Simulation summary

At the r2SCAN meta-GGA level, Fe2Pd3Cu3 intermetallic (Immm) shows a magnetic moment of 6.60 μB per formula unit.
According to HSE06 hybrid DFT, neptunium selenide (Np2Se5) (P42/nmc) (remark: doubtful: the k-mesh, or the interpolation on it, may be too coarse) has a total spin moment per formula unit of 7.27 μB.
At the r2SCAN+rVV10 level, palladium platinum tin sulfide (PdPt3Sn4S4) (Pca21) shows a magnetic moment of 0.00 μB per formula unit.
At the B3LYP level, YbAs (ytterbium arsenide) (Fm-3m) shows a total spin moment of 0.3 μB per formula unit.
At the r2SCAN meta-GGA level, Rh6Ir4Pt (C2/m) shows a total magnetic moment of 0.00 μB per formula unit.
According to r2SCAN meta-GGA, Ba2SrFeN3 (C2/m) has a total magnetic moment per formula unit of 0.00 Bohr magnetons.
According to r2SCAN+rVV10, SrFe2OS2 (Pmmn) has a net moment per formula unit of 0.00 μB.
According to DFT (PBE), Ru2Fe4CoNi5 (I4mm) (remark: another spin order may be lower) has a total magnetic moment of 15.28 μB/formula unit.